[r2SCAN+rVV10] Ga₅As₃Se₃ (space group No. 25): phonon entropy Sph(50 K) = 48 J/(mol K), phonon entropy Sph(100 K) = 134 J/(mol K), phonon entropy Sph(200 K) = 277 J/(mol K), phonon entropy Sph(298 K) = 376 J/(mol K), phonon entropy Sph(600 K) = 561 J/(mol K), phonon entropy Sph(1000 K) = 700 J/(mol K)
[r²SCAN] melilite-type ZnBa₂Ge₂O₇: phonon entropy Sph(50 K) = 29 J/(mol K), phonon entropy Sph(100 K) = 91 J/(mol K), phonon entropy Sph(200 K) = 200 J/(mol K), phonon entropy Sph(298 K) = 287 J/(mol K), phonon entropy Sph(600 K) = 468 J/(mol K), phonon entropy Sph(1000 K) = 614 J/(mol K)
[r2SCAN+U] MoCr₂Ba₃O₉ (space group No. 194): phonon entropy Sph(50 K) = 22 J/(mol K), phonon entropy Sph(100 K) = 81 J/(mol K), phonon entropy Sph(200 K) = 207 J/(mol K), phonon entropy Sph(298 K) = 314 J/(mol K), phonon entropy Sph(600 K) = 543 J/(mol K), phonon entropy Sph(1000 K) = 726 J/(mol K)
[r²SCAN] B2 RhSc (space group No. 221): phonon entropy Sph(50 K) = 4.2 J/(mol K), phonon entropy Sph(100 K) = 18.4 J/(mol K), phonon entropy Sph(200 K) = 44.2 J/(mol K), phonon entropy Sph(298 K) = 62.2 J/(mol K), phonon entropy Sph(600 K) = 95.8 J/(mol K), phonon entropy Sph(1000 K) = 121.2 J/(mol K)
[r2SCAN+rVV10] YSbS₃ (space group No. 11): phonon entropy Sph(50 K) = 16.5 J/(mol K), phonon entropy Sph(100 K) = 52.0 J/(mol K), phonon entropy Sph(200 K) = 115.0 J/(mol K), phonon entropy Sph(298 K) = 159.5 J/(mol K), phonon entropy Sph(600 K) = 243.0 J/(mol K), phonon entropy Sph(1000 K) = 306.0 J/(mol K)
[r²SCAN] AgBa (space group No. 62): phonon entropy Sph(50 K) = 27.4 J/(mol K), phonon entropy Sph(100 K) = 56.6 J/(mol K), phonon entropy Sph(200 K) = 89.8 J/(mol K), phonon entropy Sph(298 K) = 109.4 J/(mol K), phonon entropy Sph(600 K) = 144.2 J/(mol K), phonon entropy Sph(1000 K) = 169.6 J/(mol K)
[r²SCAN] MgCa₂F₆ (space group No. 136): phonon entropy Sph(50 K) = 14.4 J/(mol K), phonon entropy Sph(100 K) = 54.0 J/(mol K), phonon entropy Sph(200 K) = 142.2 J/(mol K), phonon entropy Sph(298 K) = 213.3 J/(mol K), phonon entropy Sph(600 K) = 357.3 J/(mol K), phonon entropy Sph(1000 K) = 468.9 J/(mol K)
[r²SCAN] AuSb2 (space group Pa-3): phonon entropy Sph(50 K) = 23.4 J/(mol K), phonon entropy Sph(100 K) = 58.2 J/(mol K), phonon entropy Sph(200 K) = 104.4 J/(mol K), phonon entropy Sph(298 K) = 133.2 J/(mol K), phonon entropy Sph(600 K) = 184.8 J/(mol K), phonon entropy Sph(1000 K) = 222.9 J/(mol K); vs expt.: standard entropy = 119.3 J/(mol K) (298 K)
[r²SCAN] Ta₃SiC (space group No. 63): phonon entropy Sph(50 K) = 9.5 J/(mol K), phonon entropy Sph(100 K) = 38.0 J/(mol K), phonon entropy Sph(200 K) = 88.5 J/(mol K), phonon entropy Sph(298 K) = 127.0 J/(mol K), phonon entropy Sph(600 K) = 205.0 J/(mol K), phonon entropy Sph(1000 K) = 266.5 J/(mol K)
[r²SCAN] CuSm₂RbS₄ (space group No. 63): phonon entropy Sph(50 K) = 34.4 J/(mol K), phonon entropy Sph(100 K) = 100.8 J/(mol K), phonon entropy Sph(200 K) = 207.2 J/(mol K), phonon entropy Sph(298 K) = 279.2 J/(mol K), phonon entropy Sph(600 K) = 414.4 J/(mol K), phonon entropy Sph(1000 K) = 515.2 J/(mol K)
[r²SCAN] PaBa₃NaO₆ (space group No. 167): phonon entropy Sph(50 K) = 36 J/(mol K), phonon entropy Sph(100 K) = 111 J/(mol K), phonon entropy Sph(200 K) = 239 J/(mol K), phonon entropy Sph(298 K) = 331 J/(mol K), phonon entropy Sph(600 K) = 510 J/(mol K), phonon entropy Sph(1000 K) = 647 J/(mol K)
[r²SCAN] kesterite Cu2ZnSnSe4 (space group I-4): phonon entropy Sph(50 K) = 44.8 J/(mol K), phonon entropy Sph(100 K) = 119.2 J/(mol K), phonon entropy Sph(200 K) = 232.0 J/(mol K), phonon entropy Sph(298 K) = 306.4 J/(mol K), phonon entropy Sph(600 K) = 442.4 J/(mol K), phonon entropy Sph(1000 K) = 544.0 J/(mol K)
[r²SCAN] ScSbO₄ (space group No. 14): phonon entropy Sph(50 K) = 3.6 J/(mol K), phonon entropy Sph(100 K) = 18.6 J/(mol K), phonon entropy Sph(200 K) = 60.0 J/(mol K), phonon entropy Sph(298 K) = 99.0 J/(mol K), phonon entropy Sph(600 K) = 186.6 J/(mol K), phonon entropy Sph(1000 K) = 258.6 J/(mol K)
[r²SCAN] EuGa2Si2O8 (space group P-3): phonon entropy Sph(50 K) = 23 J/(mol K), phonon entropy Sph(100 K) = 74 J/(mol K), phonon entropy Sph(200 K) = 169 J/(mol K), phonon entropy Sph(298 K) = 250 J/(mol K), phonon entropy Sph(600 K) = 429 J/(mol K), phonon entropy Sph(1000 K) = 582 J/(mol K)
[r²SCAN] Sc₃LaS₆ (space group No. 11): phonon entropy Sph(50 K) = 17 J/(mol K), phonon entropy Sph(100 K) = 73 J/(mol K), phonon entropy Sph(200 K) = 189 J/(mol K), phonon entropy Sph(298 K) = 276 J/(mol K), phonon entropy Sph(600 K) = 441 J/(mol K), phonon entropy Sph(1000 K) = 567 J/(mol K)
[r2SCAN+U] Ca2AlMoO6 (space group P21/c): phonon entropy Sph(50 K) = 6 J/(mol K), phonon entropy Sph(100 K) = 33 J/(mol K), phonon entropy Sph(200 K) = 107 J/(mol K), phonon entropy Sph(298 K) = 174 J/(mol K), phonon entropy Sph(600 K) = 323 J/(mol K), phonon entropy Sph(1000 K) = 444 J/(mol K)